First-principles data

1. TaTe2I2 (P-1): r2SCAN+rVV10 unit cell volume (Z = 2) 333.2 Å³
2. ZnO (F-43m): LDA cell volume (8 atoms) 90.53 Å³
3. In2Te (R-3m): HISS+SOC unit cell volume (hexagonal axes, Z = 6) 569.0 Å³, volume per atom 31.61 Å³
4. palladium sulfide (PdS) (P42/mmc): PBEsol unit-cell volume (Z = 2) 73.49 Å³
5. HfGe3O8 (P-42m): SevenNet-0 (machine-learned potential) volume of the conventional unit cell (12 atoms) 124.7 Å³, volume per atom 10.40 Å³
6. tin selenide (SnSe) (P42/mmc): r2SCAN+rVV10 unit cell volume 117.2 Å³, number of formula units Z 2, volume per atom 29.31 Å³
7. IrPt3Rh4 (R-3m): PBEsol unit cell volume (hexagonal axes, 24 atoms) 339.4 Å³
8. CsRb3Br4F4 (Amm2): PET-MAD-S 1.6 (machine-learned potential) volume of the conventional unit cell 670.0 Å³, number of atoms in the cell 24, volume per atom 27.91 Å³